DFT results

## manganese niobium oxide (MnNbO₄) [#7]
r²SCAN+U results
conventional cell volume: 136.6 Å³
number of formula units Z: 2

## Li3PO4 [I-42m]
optB86b-vdW results
conventional cell volume (Z = 2): 155.0 Å³

## intermetallic VFe [#99]
r2SCAN results
conventional cell volume (Z = 5): 126.5 Å³

## pyroxmangite (MnSiO3) [P-1]
r²SCAN+U results
conventional cell volume (Z = 14): 811.3 Å³